Task: estimate the PBEsol result for the strontium palladium hydride SrPd2H2 in I-4m2.
Answer: unit-cell volume 134.0 Å³, number of formula units Z 2 and volume per atom 13.40 Å³

Task: estimate the PBEsol result for CrIrCo intermetallic in P21/m.
Answer: unit-cell volume (6 atoms) 70.32 Å³

Task: estimate the r2SCAN result for Na2KBO3 in Pmmn.
Answer: unit-cell volume (Z = 2) 186.5 Å³ and volume per atom 13.32 Å³

Q: What does PET-OMat-S (machine-learned potential) give for Sn4AsIBr4 in Cm?
A: The unit-cell volume is 726.7 Å³ and the number of atoms in the cell is 20.

Q: What does r2SCAN give for AgCuY2Sr2Se6 in Amm2?
A: The unit-cell volume (Z = 2) is 603.8 Å³ and the volume per atom is 25.16 Å³.

Q: What does r2SCAN give for the yttrium arsenide Y4As3 in I-43d?
A: The unit-cell volume is 664.4 Å³ and the number of formula units Z is 4.

Task: estimate the HSE06 result for YBO2S in Cmc21.
Answer: unit-cell volume (Z = 4) 369.1 Å³

Q: What does EAM (force field) give for NiCu4 intermetallic in C2/m?
A: The unit-cell volume is 117.2 Å³ and the number of formula units Z is 2.

Task: estimate the rev-vdW-DF2 result for CrSBr in Pmmn.
Answer: unit-cell volume (Z = 2) 132.3 Å³

Q: What does PBEsol give for Ca3Y intermetallic in P4/mmm?
A: The unit-cell volume (4 atoms) is 150.0 Å³ and the volume per atom is 37.49 Å³.

Task: estimate the PBEsol result for the manganese telluride Mn2Te3 in R-3c.
Answer: unit-cell volume (hexagonal axes) 660.4 Å³ and number of atoms in the cell 30

Task: estimate the PET-OMat-S (machine-learned potential) result for the lanthanum iridium silicide LaIr3Si2 in P6/mmm.
Answer: unit-cell volume (6 atoms) 102.3 Å³

Task: estimate the r2SCAN result for Cu2TiO5 in P1.
Answer: unit-cell volume (80 atoms) 892.0 Å³ and volume per atom 11.15 Å³

Task: estimate the PBEsol result for SrPd2Bi2 intermetallic in I4/mmm.
Answer: unit-cell volume (Z = 2) 255.6 Å³

Q: What does rev-vdW-DF2 give for InAsTe3 in Cmc21?
A: The unit-cell volume (20 atoms) is 604.4 Å³.

Task: estimate the r²SCAN+rVV10 result for the potassium silver indium telluride K4AgInTe4 in I222.
Answer: unit-cell volume (20 atoms) 740.0 Å³

Task: estimate the r²SCAN+rVV10 result for the bismuth indium telluride BiIn2Te4 in I4/m.
Answer: unit-cell volume (14 atoms) 500.6 Å³

Task: estimate the rSCAN result for zinc-blende WC.
Answer: unit-cell volume 102.1 Å³ and number of atoms in the cell 8

Q: What does PET-MAD-S 1.6 (machine-learned potential) give for the cadmium antimonide CdSb2 in P-3m1?
A: The unit-cell volume is 84.10 Å³ and the number of formula units Z is 1.

Q: What does r²SCAN+D4+SOC give for CuBi intermetallic in Pmma?
A: The unit-cell volume is 176.3 Å³ and the number of formula units Z is 4.

Task: estimate the vdW-DF-cx result for ScSe in P63/mmc.
Answer: unit-cell volume (4 atoms) 80.48 Å³

Q: What does r²SCAN-L give for the beryllium mercury sulfide Be3HgS4 in P-43m?
A: The unit-cell volume is 136.5 Å³, the number of formula units Z is 1 and the volume per atom is 17.06 Å³.

Task: estimate the HSE06+D3 result for SiH3Cl in Cmc21.
Answer: unit-cell volume (Z = 4) 338.8 Å³

Task: estimate the r2SCAN result for the ruthenium boride RuB3 in P-6m2.
Answer: unit-cell volume (Z = 1) 32.88 Å³ and volume per atom 8.220 Å³

Q: What does PET-OMat-S (machine-learned potential) give for Al3In3P5As in Cm?
A: The unit-cell volume is 573.7 Å³ and the number of atoms in the cell is 24.

Q: What does PBEsol give for Ca5OS4 in I4/mmm?
A: The unit-cell volume is 417.4 Å³ and the number of atoms in the cell is 20.

Task: estimate the PET-OMat-S (machine-learned potential) result for Fe2SbBr in R-3m.
Answer: unit-cell volume (hexagonal axes, 12 atoms) 244.1 Å³ and volume per atom 20.34 Å³

Q: What does r2SCAN give for LuIr2Al3 in P6/mmm?
A: The unit-cell volume (6 atoms) is 99.91 Å³.

Task: estimate the HSE06 result for Ti2Co5NiAl4 in I4/mmm.
Answer: unit-cell volume 283.2 Å³ and number of atoms in the cell 24

Task: estimate the PET-MAD-S 1.6 (machine-learned potential) result for Rb2SBr3I3 in R3m.
Answer: unit-cell volume (hexagonal axes, Z = 3) 978.4 Å³

Q: What does r2SCAN give for the magnesium gold oxide MgAu2O4 in I41/amd?
A: The unit-cell volume (28 atoms) is 404.9 Å³ and the volume per atom is 14.46 Å³.

Q: What does HSEsol+SOC give for Ga2AlInAs3Sb in Cm?
A: The unit-cell volume is 399.8 Å³ and the number of formula units Z is 2.